Simulation summary

When BaSr7Ti8O24 (Pm-3m, no. 221) (partner: Ag(001), face: (1 0 0)) is calculated with DFT-r2SCAN, the work of adhesion at the interface with Ag(001) calculated with the r2SCAN functional is 0.67 J m-2.